Calculated properties

SiZr (Pm-3m, #221)
functional: rSCAN
unit-cell volume (Z = 1): 36.30 Å³

ZnCdBi4O12 (Pm)
functional: PET-OMat-S+D3(BJ) (machine-learned potential)
unit cell volume: 254.6 Å³
number of atoms in the cell: 18

Mo5B2As (I4/mcm)
functional: r2SCAN+SOC
conventional cell volume: 410.5 Å³
number of atoms in the cell: 32

ordered Hf0.25Zr0.75O2 (C2/c, #15)
functional: GGA-PBE
unit cell volume (48 atoms): 553.9 Å³

Hg5MgSe3Te3 (P3m1, #156)
functional: GGA-PBEsol
remark: doubtful
unit-cell volume: 375.3 Å³
number of atoms in the cell: 12

Cd4Co6MoO16 (Fmm2)
functional: PBE+U
volume of the unit cell (108 atoms): 1767 Å³
volume per atom: 16.36 Å³

wurtz-stannite CdLi2S4Sn
functional: r²SCAN
cell volume (Z = 2): 365.4 Å³

Ga2HgSe4 (P-42m, #111)
functional: GGA-PBEsol
cell volume (7 atoms): 177.8 Å³

LaY3N4 (P4/nmm)
functional: GGA-PBEsol
conventional cell volume: 245.1 Å³
number of atoms in the cell: 16
volume per atom: 15.32 Å³

Nb3Pd4 (I4/mmm, #139)
functional: MACE-MPA-0 (machine-learned potential)
cell volume (Z = 2): 233.0 Å³

Ca2Au2Pb (P4/mbm)
functional: GGA-PBEsol
unit cell volume: 241.9 Å³
number of formula units Z: 2

AlAsIn5NSb4 (Pm, #6)
functional: PBE+D3
volume of the conventional unit cell: 356.5 Å³
number of formula units Z: 1

SiSn (R3m)
functional: PET-MAD-S 1.6 (machine-learned potential)
unit cell volume (hexagonal axes): 1142 Å³
number of formula units Z: 21
volume per atom: 27.19 Å³

C12H18NiO4 (P-1, #2)
functional: r2SCAN+rVV10
conventional cell volume (35 atoms): 292.6 Å³
volume per atom: 8.360 Å³

Cd4HgSeTe4 (Cm, #8)
functional: GGA-PBEsol
remark: doubtful: it relaxed to a cell whose proportions differ from the given one's by over 8%
unit cell volume: 659.9 Å³
number of formula units Z: 2
volume per atom: 33.00 Å³

HgSe2Zn (R3m, #160)
functional: Stillinger-Weber (force field)
unit cell volume (hexagonal axes): 303.3 Å³
number of formula units Z: 3

Ba2O6PdW (Fm-3m, #225)
functional: GGA-PBE
unit cell volume: 576.0 Å³
number of atoms in the cell: 40
volume per atom: 14.40 Å³

FeH5Zr2 (P4/ncc, #130)
functional: r²SCAN
volume of the conventional unit cell: 270.7 Å³
number of atoms in the cell: 32

H2MnNa2O (Cc, #9)
functional: HSE
cell volume V (24 atoms): 302.9 Å³

CdCl6Cs2Sr (Fm-3m, #225)
functional: r2SCAN+D4
unit cell volume: 1285 Å³
number of formula units Z: 4

Fe4NiPt3 (I4/mmm, #139)
functional: GGA-PBEsol
cell volume V (16 atoms): 205.2 Å³

Ba3InIrO3 (P4/nmm, #129)
functional: r²SCAN
cell volume V: 340.8 Å³
number of formula units Z: 2

HfN4TaTi2 (I4/mmm, #139)
functional: r²SCAN
conventional cell volume (Z = 2): 165.9 Å³

CHfNbSi (R3m, #160)
functional: GGA-PBE
volume of the unit cell (hexagonal axes): 179.7 Å³
number of atoms in the cell: 12